Calculated properties

Compound	Symmetry	Functional	Result
hexagonal Zn5Au	P-62m	DFT-HSE06	cell volume (Z = 1) 90.32 Å³
CsIr2Sn2	I4/mmm	DFT-r2SCAN	volume of the conventional unit cell (10 atoms) 286.2 Å³
monoclinic Sn4Ni3	C2/m	DFT-r2SCAN	cell volume (Z = 2) 248.4 Å³
Ti2MoAu	P4/mmm	AM05	unit cell volume 63.19 Å³; number of formula units Z 1
tetragonal YLaSbN2	I4mm	DFT-r2SCAN	unit cell volume (10 atoms) 214.6 Å³
cubic TiYO3	Pm-3m	DFT-r2SCAN	volume of the unit cell (Z = 1) 57.47 Å³
InBAs2	R3m	DFT-r2SCAN	unit cell volume (hexagonal axes) 249.4 Å³; number of atoms in the cell 12
orthorhombic Bi4Sr3	Fdd2	SevenNet-0 (machine-learned potential)	cell volume (56 atoms) 2074 Å³